formula	space group	method	result
SnSi<sub>2</sub>Ge<sub>3</sub>	I-4m2	PBEsol	cell volume 281.6 Å³; number of formula units Z 2
Bi-I	-	PW91	conventional cell volume (hexagonal axes) 222.7 Å³; number of atoms in the cell 6
C<sub>12</sub>H<sub>10</sub>Se<sub>2</sub>	P2<sub>1</sub>/c	r2SCAN+D4	unit cell volume (Z = 2) 562.3 Å³; volume per atom 11.71 Å³
SnGeSi<sub>2</sub>O<sub>8</sub>	Pm	rigid-ion Morse (force field)	volume of the conventional unit cell (12 atoms) 113.5 Å³
CuAuAgSn<sub>2</sub>	P3m1	PBEsol	unit-cell volume (5 atoms) 99.55 Å³
Lu<sub>2</sub>TaNbSe<sub>8</sub>	C2	r²SCAN	unit cell volume 581.1 Å³; number of formula units Z 2
PbSn4Se5	I4/mmm	PET-OMat-S (machine-learned potential)	volume of the conventional unit cell (Z = 2) 565.4 Å³
Ti<sub>2</sub>Ni<sub>5</sub>Pt	Cmcm	PBE	conventional cell volume (Z = 4) 398.4 Å³
La<sub>2</sub>NiAlO<sub>6</sub>	P4/mmm	PBEsol	cell volume V (Z = 1) 107.8 Å³
MgZn<sub>5</sub>S<sub>3</sub>Te<sub>3</sub>	P31m	r²SCAN	unit cell volume (12 atoms) 295.5 Å³
hexagonal WO<sub>3</sub>	P6/mmm	PBE	unit-cell volume (12 atoms) 184.8 Å³; volume per atom 15.40 Å³
α-MnS	Fm-3m	r²SCAN	cell volume 138.0 Å³; number of formula units Z 4